r2SCAN+rVV10 run on cesium hexaiodohafnate (Fm-3m) finished: total spin moment per formula unit = 0.00 μB
r²SCAN run on Fe5RhAl6 (P2/m) finished: net magnetic moment = 6.67 μB per formula unit
r2SCAN+rVV10 run on La2UTe4 (I-42d) (remark: the magnetic order is undecided) finished: total spin moment = 3.81 μB/formula unit
r²SCAN run on Mg2CoH6 (P63mc) (remark: the magnetic order is undecided) finished: total spin moment = 0.19 μB per formula unit
GGA-PBE run on C49 titanium disilicide (Cmcm) finished: total magnetic moment = 0.00 μB/formula unit
r2SCAN+rVV10 run on CoSn3Te (P21) finished: total magnetization = 0.09 μB per formula unit
r²SCAN run on LiAlW2O8 (C2/c) finished: net moment = 0.00 μB/formula unit
r²SCAN run on Ti2MnFe3Ge2 (P-4m2) (remark: the magnetic order is undecided) finished: total magnetic moment = 1.0 μB per formula unit
r²SCAN run on La2Ni2I (P2/m) finished: magnetic moment = 0.00 μB per formula unit
HSE06 run on Co5Ni3Ru2 (Amm2) (remark: another spin order may be lower) finished: total spin moment per formula unit = 14.33 μB
r²SCAN run on W2Mn3Os (P63/mmc) finished: total spin moment per formula unit = 0.00 μB
r²SCAN run on orthorhombic zinc germanium dinitride finished: total magnetic moment per formula unit = 0.00 μ_B
r²SCAN run on BaZrWO6 (P6322) finished: total magnetic moment = 0.00 μB per formula unit
r2SCAN+rVV10 run on tetraboron carbide (P21/m) finished: net moment = 0.00 μB/formula unit
r²SCAN run on Er3Cu2Ga3 (Cmcm) (remark: 4f moments left out) finished: net magnetic moment = 0.00 μB/formula unit
GGA-PBE run on KZnSb2 (P4/nmm) finished: magnetic moment = 0.00 μB per formula unit